First-principles data

r²SCAN shifted to the HSE06 gap predicts that Cs$_{2}$FeCuH$_{6}$ (P$\bar{3}$m1) has a static refractive index n(0) of 1.98, an ε$_{inf}$ of 3.91, a n at 589 nm of 2.12, a Δn(λ → ∞) of 0.407, a Δn(589 nm) of 0.624 and an E$_{onset}$ (direct absorption, α = 1/μm) of 2.79 eV.